r²SCAN with spin–orbit coupling predicts that electron carriers in AsTe (space group P-3m1) (remark: The undoped crystal's own electrons and holes change the coefficient by 10 μV/K or more up to 10²⁰ per cm³ at 300 K, up to 10²⁰ at 600 K and up to 10²⁰ at 900 K, and the second set's often at heavier doping and lower temperature too. Those values hang on the overlap, and on giving electrons and holes the same relaxation time. r2SCAN can close a real gap) has a Seebeck coefficient at 600 K (doping 1e+20 per cm³) of -87 μV/K and a Seebeck coefficient at 600 K (doping 1e+21 per cm³) of -77 μV/K.
r²SCAN with spin–orbit coupling gives electron carriers in anorthite (CAS2) (space group P-1) a Seebeck coefficient at 600 K (doping 1e+18 per cm³) of -487 μV/K, a Seebeck coefficient at 600 K (doping 1e+19 per cm³) of -292 μV/K and a Seebeck coefficient at 600 K (doping 1e+20 per cm³) of -119 μV/K.
r²SCAN with spin–orbit coupling predicts that electrons in SrCu2GeSe4 (space group Ama2) (remark: The undoped crystal's own electrons and holes change the coefficient by 10 μV/K or more up to 10¹⁸ per cm³ at 900 K, and the second set's often at heavier doping and lower temperature too. Those values hang on the gap, and on giving electrons and holes the same relaxation time. r2SCAN usually makes a gap too narrow. HSE06 gives these bands a gap of 1.70 eV) has a Seebeck coefficient at 600 K (doping 1e+18 per cm³) of -592 μV/K, a Seebeck coefficient at 600 K (doping 1e+19 per cm³) of -395 μV/K, a Seebeck coefficient at 600 K (doping 1e+20 per cm³) of -208 μV/K and a Seebeck coefficient at 600 K (doping 1e+21 per cm³) of -59 μV/K.
r²SCAN with spin–orbit coupling gives mobile holes (h⁺) in CsSi(P2O7)F (space group P21) (remark: The holes are so heavy that they may hop rather than move in bands, which the calculation assumes) a Seebeck coefficient at 600 K (doping 1e+18 per cm³) of 793 μV/K, a Seebeck coefficient at 600 K (doping 1e+19 per cm³) of 594 μV/K, a Seebeck coefficient at 600 K (doping 1e+20 per cm³) of 395 μV/K and a Seebeck coefficient at 600 K (doping 1e+21 per cm³) of 193 μV/K.
r²SCAN with spin–orbit coupling predicts that electron carriers in NdPdBi (space group F-43m) (remark: The undoped crystal's own electrons and holes change the coefficient by 10 μV/K or more up to 10¹⁹ per cm³ at 300 K, up to 10²⁰ at 600 K and up to 10²⁰ at 900 K, and the second set's often at heavier doping and lower temperature too. Those values hang on the gap, and on giving electrons and holes the same relaxation time. In the DFT code and without spin-orbit coupling, HSE06 gives these bands a gap of 0.35 eV) has a Seebeck coefficient at 600 K (doping 1e+18 per cm³) of -10 μV/K, a Seebeck coefficient at 600 K (doping 1e+19 per cm³) of -63 μV/K, a Seebeck coefficient at 600 K (doping 1e+20 per cm³) of -230 μV/K and a Seebeck coefficient at 600 K (doping 1e+21 per cm³) of -92 μV/K.
HSE06 predicts that electron carriers in TbAgSe2 (space group I41md) has a Seebeck coefficient at 600 K (doping 1e+18 per cm³) of -395 μV/K, a Seebeck coefficient at 600 K (doping 1e+19 per cm³) of -209 μV/K, a Seebeck coefficient at 600 K (doping 1e+20 per cm³) of -107 μV/K and a Seebeck coefficient at 600 K (doping 1e+21 per cm³) of -99 μV/K.
r²SCAN with spin–orbit coupling predicts that mobile holes (h⁺) in CaScO(BO3) (space group Pnma) has a Seebeck coefficient at 600 K (doping 1e+18 per cm³) of 731 μV/K, a Seebeck coefficient at 600 K (doping 1e+19 per cm³) of 533 μV/K, a Seebeck coefficient at 600 K (doping 1e+20 per cm³) of 336 μV/K and a Seebeck coefficient at 600 K (doping 1e+21 per cm³) of 148 μV/K.
r²SCAN with spin–orbit coupling predicts that electron carriers in ordered In0.25Ga1.75O3 (space group P-1) has a Seebeck coefficient at 600 K (doping 1e+18 per cm³) of -409 μV/K, a Seebeck coefficient at 600 K (doping 1e+19 per cm³) of -218 μV/K and a Seebeck coefficient at 600 K (doping 1e+20 per cm³) of -73 μV/K.
HSE06 with spin–orbit coupling gives holes in LaTa3O9 (space group P21/m) a Seebeck coefficient at 600 K (doping 1e+18 per cm³) of 817 μV/K, a Seebeck coefficient at 600 K (doping 1e+19 per cm³) of 619 μV/K, a Seebeck coefficient at 600 K (doping 1e+20 per cm³) of 421 μV/K and a Seebeck coefficient at 600 K (doping 1e+21 per cm³) of 225 μV/K.
HSE06 with spin–orbit coupling gives mobile holes (h⁺) in FeSi-type RuGe a Seebeck coefficient at 600 K (doping 1e+18 per cm³) of 95 μV/K, a Seebeck coefficient at 600 K (doping 1e+19 per cm³) of 342 μV/K, a Seebeck coefficient at 600 K (doping 1e+20 per cm³) of 336 μV/K and a Seebeck coefficient at 600 K (doping 1e+21 per cm³) of 152 μV/K.
r²SCAN with spin–orbit coupling predicts that mobile holes (h⁺) in NaSr3NbO6 (space group R-3c) has a Seebeck coefficient at 600 K (doping 1e+18 per cm³) of 814 μV/K, a Seebeck coefficient at 600 K (doping 1e+19 per cm³) of 615 μV/K, a Seebeck coefficient at 600 K (doping 1e+20 per cm³) of 417 μV/K and a Seebeck coefficient at 600 K (doping 1e+21 per cm³) of 222 μV/K.
HSE06 with spin–orbit coupling predicts that electron carriers in ordered Hg0.25Cd0.75S (space group Pmn21) has a Seebeck coefficient at 600 K (doping 1e+18 per cm³) of -346 μV/K, a Seebeck coefficient at 600 K (doping 1e+19 per cm³) of -164 μV/K and a Seebeck coefficient at 600 K (doping 1e+20 per cm³) of -51 μV/K.
HSE06 with spin–orbit coupling predicts that holes in TlInS2-III (space group P63/mmc) has a Seebeck coefficient at 600 K (doping 1e+18 per cm³) of 551 μV/K, a Seebeck coefficient at 600 K (doping 1e+19 per cm³) of 354 μV/K and a Seebeck coefficient at 600 K (doping 1e+20 per cm³) of 164 μV/K.
HSE06 with spin–orbit coupling predicts that holes in SbTeSe (space group C2/m) has a Seebeck coefficient at 600 K (doping 1e+18 per cm³) of 9 μV/K, a Seebeck coefficient at 600 K (doping 1e+19 per cm³) of 274 μV/K, a Seebeck coefficient at 600 K (doping 1e+20 per cm³) of 248 μV/K and a Seebeck coefficient at 600 K (doping 1e+21 per cm³) of 107 μV/K.
r²SCAN with spin–orbit coupling gives mobile holes (h⁺) in Na2Si2O5 (disodium disilicate) (space group P21/c) (remark: The holes are so heavy that they may hop rather than move in bands, which the calculation assumes) a Seebeck coefficient at 600 K (doping 1e+18 per cm³) of 841 μV/K, a Seebeck coefficient at 600 K (doping 1e+19 per cm³) of 643 μV/K, a Seebeck coefficient at 600 K (doping 1e+20 per cm³) of 444 μV/K and a Seebeck coefficient at 600 K (doping 1e+21 per cm³) of 245 μV/K.
r²SCAN with spin–orbit coupling gives electron carriers in ilmenite-type sodium metabismuthate a Seebeck coefficient at 600 K (doping 1e+18 per cm³) of -468 μV/K, a Seebeck coefficient at 600 K (doping 1e+19 per cm³) of -274 μV/K and a Seebeck coefficient at 600 K (doping 1e+20 per cm³) of -109 μV/K.